compound & symmetry & functional & result \\
\hline
MgMnF4 & C2/c & r²SCAN+U & single-crystal elastic constant C44 42.5 GPa; single-crystal elastic constant C55 54.3 GPa; single-crystal elastic constant C66 30.8 GPa; single-crystal elastic constant C15 -1.3 GPa; single-crystal elastic constant C25 -0.2 GPa; single-crystal elastic constant C35 -0.8 GPa \\
NH4VO2(HPO4) & Pca21 & r²SCAN+rVV10 & single-crystal elastic constant C11 113 GPa; single-crystal elastic constant C12 25.5 GPa; single-crystal elastic constant C13 29.9 GPa; single-crystal elastic constant C22 61.2 GPa; single-crystal elastic constant C23 16.0 GPa; single-crystal elastic constant C33 51.6 GPa \\
kambaldaite (NaNi4(CO3)3(OH)3·3H2O) & - & r²SCAN+U+rVV10 & single-crystal elastic constant C11 114 GPa; single-crystal elastic constant C12 50.1 GPa; single-crystal elastic constant C13 45.1 GPa; single-crystal elastic constant C33 125 GPa; single-crystal elastic constant C44 45.8 GPa \\
C6H13NO4 & P2/c & r²SCAN+rVV10 & single-crystal elastic constant C44 11.1 GPa; single-crystal elastic constant C55 10.7 GPa; single-crystal elastic constant C66 4.4 GPa; single-crystal elastic constant C15 -0.6 GPa; single-crystal elastic constant C25 6.3 GPa; single-crystal elastic constant C35 9.2 GPa \\